DFT results

AlFeRhZr (F4̄3m) by r2SCAN meta-GGA => average vibrational frequency of the zirconium atoms 199 1/cm, average vibrational frequency of the iron atoms 205 1/cm, average vibrational frequency of the rhodium atoms 169 1/cm, average vibrational frequency of the aluminum atoms 281 1/cm
La3NiPd2Sn3 (P-62m) by r2SCAN meta-GGA => average vibrational frequency of the lanthanum atoms 104 1/cm, average vibrational frequency of the nickel atoms 133 1/cm, average vibrational frequency of the palladium atoms 88 1/cm, average vibrational frequency of the tin atoms 115 1/cm
IrO₆RuSr (P312) by r2SCAN meta-GGA => average vibrational frequency of the strontium atoms 117 1/cm, average vibrational frequency of the ruthenium atoms 260 1/cm, average vibrational frequency of the iridium atoms 189 1/cm, average vibrational frequency of the oxygen atoms 437 1/cm
BaFe2P2 (I4/mmm) by r2SCAN meta-GGA => average vibrational frequency of the barium atoms 83 1/cm, average vibrational frequency of the iron atoms 206 1/cm, average vibrational frequency of the phosphorus atoms 272 1/cm
F₅GeSb (P1) by r2SCAN+rVV10 => average vibrational frequency of the germanium atoms 171 1/cm, average vibrational frequency of the antimony atoms 149 1/cm, average vibrational frequency of the fluorine atoms 258 1/cm
Cu4In3AlSe8 (P1) by r2SCAN meta-GGA => average vibrational frequency of the copper atoms 113 1/cm, average vibrational frequency of the indium atoms 122 1/cm, average vibrational frequency of the aluminum atoms 300 1/cm, average vibrational frequency of the selenium atoms 156 1/cm
FLa₂NSe (C2/m) by r2SCAN meta-GGA => average vibrational frequency of the lanthanum atoms 128 1/cm, average vibrational frequency of the nitrogen atoms 410 1/cm, average vibrational frequency of the selenium atoms 115 1/cm, average vibrational frequency of the fluorine atoms 260 1/cm
maricite-type AgMnO₄V by r2SCAN+U => average vibrational frequency of the silver atoms 85 1/cm, average vibrational frequency of the manganese atoms 167 1/cm, average vibrational frequency of the vanadium atoms 396 1/cm, average vibrational frequency of the oxygen atoms 406 1/cm
BaGa₄O₇ (Pmn2₁) by r2SCAN meta-GGA => average vibrational frequency of the barium atoms 72 1/cm, average vibrational frequency of the gallium atoms 252 1/cm, average vibrational frequency of the oxygen atoms 458 1/cm
Sb₂Te₃ (C2/m) by r2SCAN+rVV10 => average vibrational frequency of the antimony atoms 94 1/cm, average vibrational frequency of the tellurium atoms 90 1/cm
CaSe₂Sr (R3̄m) by r2SCAN+rVV10 => average vibrational frequency of the strontium atoms 121 1/cm, average vibrational frequency of the calcium atoms 171 1/cm, average vibrational frequency of the selenium atoms 127 1/cm
Rb2Cu2TiS4 (P42/mcm) by r2SCAN meta-GGA => average vibrational frequency of the rubidium atoms 74 1/cm, average vibrational frequency of the copper atoms 121 1/cm, average vibrational frequency of the titanium atoms 302 1/cm, average vibrational frequency of the sulfur atoms 240 1/cm
N₂O₃Zr₃ (Cmc2₁) by r2SCAN meta-GGA => average vibrational frequency of the zirconium atoms 224 1/cm, average vibrational frequency of the oxygen atoms 422 1/cm, average vibrational frequency of the nitrogen atoms 512 1/cm
C₂H₆N₄O₄PRb (Fdd2) by r2SCAN+rVV10 => average vibrational frequency of the rubidium atoms 80 1/cm, average vibrational frequency of the carbon atoms 998 1/cm, average vibrational frequency of the phosphorus atoms 612 1/cm, average vibrational frequency of the oxygen atoms 490 1/cm, average vibrational frequency of the nitrogen atoms 688 1/cm, average vibrational frequency of the hydrogen atoms 1735 1/cm
Mn3Fe3Si2 (R3m) by r2SCAN meta-GGA => average vibrational frequency of the manganese atoms 222 1/cm, average vibrational frequency of the iron atoms 215 1/cm, average vibrational frequency of the silicon atoms 280 1/cm
IrO₆Sr₂Zn (I4/m) by r2SCAN meta-GGA => average vibrational frequency of the strontium atoms 125 1/cm, average vibrational frequency of the zinc atoms 178 1/cm, average vibrational frequency of the iridium atoms 202 1/cm, average vibrational frequency of the oxygen atoms 394 1/cm
CuF₆V (P1̄) by r2SCAN meta-GGA => average vibrational frequency of the copper atoms 204 1/cm, average vibrational frequency of the vanadium atoms 358 1/cm, average vibrational frequency of the fluorine atoms 309 1/cm
Mn₂O₇Sb₂ (Fd3̄m) by r2SCAN+U => average vibrational frequency of the manganese atoms 133 1/cm, average vibrational frequency of the antimony atoms 255 1/cm, average vibrational frequency of the oxygen atoms 445 1/cm
MoFeGe (F-43m) by r2SCAN meta-GGA => mean phonon frequency 231 1/cm, ΘD from the first moment of the phonon DOS 443 K, largest phonon band gap 0 1/cm, vibrational energy at 0 K 43.0 meV atom⁻¹, specific heat capacity at constant volume cV (T = 298 K) 0.299 J g⁻¹ K⁻¹
Ba₄InIrO₈ (Cmmm) by r2SCAN meta-GGA => average vibrational frequency of the barium atoms 104 1/cm, average vibrational frequency of the indium atoms 184 1/cm, average vibrational frequency of the iridium atoms 195 1/cm, average vibrational frequency of the oxygen atoms 351 1/cm
Ca4HoO(BO3)3 (Cm) by r2SCAN meta-GGA => average vibrational frequency of the calcium atoms 227 1/cm, average vibrational frequency of the holmium atoms 130 1/cm, average vibrational frequency of the boron atoms 904 1/cm, average vibrational frequency of the oxygen atoms 463 1/cm
Cu₂F₅Ni (Cmcm) by r2SCAN+U => mean phonon frequency 234 1/cm, ΘD from the first moment of the phonon DOS 448 K, largest phonon band gap 10 1/cm, vibrational energy at 0 K 43.5 meV atom⁻¹, specific heat capacity at constant volume cV (T = 298 K) 0.627 J g⁻¹ K⁻¹
CrO₁₂P₄ (P1̄) by r2SCAN+U => average vibrational frequency of the chromium atoms 331 1/cm, average vibrational frequency of the phosphorus atoms 616 1/cm, average vibrational frequency of the oxygen atoms 530 1/cm
Sn3GeO8 (Immm) by r2SCAN meta-GGA => average vibrational frequency of the tin atoms 218 1/cm, average vibrational frequency of the germanium atoms 258 1/cm, average vibrational frequency of the oxygen atoms 482 1/cm